In experiments on SrAl2O4 (P21), the refractive index is 1.663 (at 589 nm, greatest principal value). Within r²SCAN, SrAl2O4 [Ama2, no. 40] (remark: has imaginary modes) is found to have a high-frequency dielectric constant ε_∞ of 2.75, a real part of the refractive index of 1.66, a birefringence of 0.007, a normal-incidence reflectance below the band gap of 0.061, an electronic polarizability of 8.49 Å³ per formula unit and a wavenumber of the highest-lying longitudinal polar phonon of 949 cm-1.
Experimentally, Nb2O5 (C2/c) has a refractive index of 2.64 (B, at 632.8 nm). B-Nb2O5 was studied in HSE06, where its high-frequency dielectric constant ε_∞ equals 5.18, its real part of the refractive index equals 2.28, its birefringence equals 0.250, its normal-incidence reflectance below the band gap equals 0.152 and its electronic polarizability equals 11.7 Å³ per formula unit.
Within HSE06, K2PbO3 [Cmc2_1, no. 36] is found to have a high-frequency dielectric constant ε_∞ of 3.24, a real part of the refractive index of 1.80, a birefringence of 0.250, a normal-incidence reflectance below the band gap of 0.081 and an electronic polarizability of 11.3 Å³ per formula unit.
Cu3VSe4 [P-43m] was studied in r²SCAN, where its high-frequency dielectric constant ε_∞ equals 7.73, its ionic contribution to the dielectric constant equals 0.41, its real part of the refractive index equals 2.78, its birefringence equals 0.000, its normal-incidence reflectance below the band gap equals 0.222 and its electronic polarizability equals 28.7 Å³ per formula unit.
SrCr2O4 [Pmmn, no. 59] was studied in r²SCAN+U and HSE06, where its high-frequency dielectric constant ε_∞ equals 3.94, its ionic contribution to the dielectric constant equals 5.62, its real part of the refractive index equals 1.98, its birefringence equals 0.190, its normal-incidence reflectance below the band gap equals 0.109 and its electronic polarizability equals 10.4 Å³ per formula unit.
HgP2 [P6_3/mmc, no. 194] was studied in HSE06, where its high-frequency dielectric constant ε_∞ equals 19.6, its real part of the refractive index equals 4.43, its birefringence equals 1.018, its normal-incidence reflectance below the band gap equals 0.399 and its electronic polarizability equals 13.9 Å³ per formula unit.
GePo3O8 [Ia-3, no. 206] was studied in HSE06, where its high-frequency dielectric constant ε_∞ equals 5.19, its frequency of the lowest Γ-point optical mode equals 64 cm-1 and its highest zone-centre vibrational frequency including the LO shift equals 773 cm-1.
Ba3W2O9 [R-3m] was studied in HSE06, where its high-frequency dielectric constant ε_∞ equals 4.26, its real part of the refractive index equals 2.06, its birefringence equals 0.125, its normal-incidence reflectance below the band gap equals 0.120 and its electronic polarizability equals 24.7 Å³ per formula unit.
Within r²SCAN, Y6SeO12 [R-3, no. 148] is found to have a high-frequency dielectric constant ε_∞ of 3.99, an ionic contribution to the dielectric constant of 11.2, a real part of the refractive index of 2.00, a birefringence of 0.015, a normal-incidence reflectance below the band gap of 0.111 and an electronic polarizability of 29.8 Å³ per formula unit.
Within HSE06, Mg2MnSbO6 [P1, no. 1] is found to have a high-frequency dielectric constant ε_∞ of 3.98, a real part of the refractive index of 1.99, a birefringence of 0.135, a normal-incidence reflectance below the band gap of 0.110 and an electronic polarizability of 12.6 Å³ per formula unit.
Ag2CdSnSe2S2 [Fmm2] was studied in r²SCAN and r²SCAN+rVV10, where its high-frequency dielectric constant ε_∞ equals 8.11, its ionic contribution to the dielectric constant equals 3.10, its real part of the refractive index equals 2.85, its birefringence equals 0.027, its normal-incidence reflectance below the band gap equals 0.231 and its electronic polarizability equals 34.6 Å³ per formula unit.
CaPdIrO6 [P-31c, no. 163] was studied in r²SCAN and HSE06, where its high-frequency dielectric constant ε_∞ equals 7.33, its ionic contribution to the dielectric constant equals 7.55, its real part of the refractive index equals 2.71, its birefringence equals 0.964, its normal-incidence reflectance below the band gap equals 0.212 and its electronic polarizability equals 18.7 Å³ per formula unit.
FeAs2O [Pmc21] was studied in HSE06, where its high-frequency dielectric constant ε_∞ equals 7.78, its real part of the refractive index equals 2.79, its birefringence equals 0.570, its normal-incidence reflectance below the band gap equals 0.223 and its electronic polarizability equals 12.6 Å³ per formula unit.
Within HSE06, BaTa2V2O11 [R-3m, no. 166] is found to have a high-frequency dielectric constant ε_∞ of 3.82, a real part of the refractive index of 1.95, a birefringence of 0.092, a normal-incidence reflectance below the band gap of 0.104 and an electronic polarizability of 29.1 Å³ per formula unit.
Ca3MgO4 [Pmmm] was studied in HSE06, where its high-frequency dielectric constant ε_∞ equals 3.33, its real part of the refractive index equals 1.82, its birefringence equals 0.004, its normal-incidence reflectance below the band gap equals 0.085 and its electronic polarizability equals 10.6 Å³ per formula unit.
Within r²SCAN, Bi6O8S [R-3] is found to have a high-frequency dielectric constant ε_∞ of 6.22, an ionic contribution to the dielectric constant of 26.4, a real part of the refractive index of 2.49, a birefringence of 0.022, a normal-incidence reflectance below the band gap of 0.183 and an electronic polarizability of 42.5 Å³ per formula unit.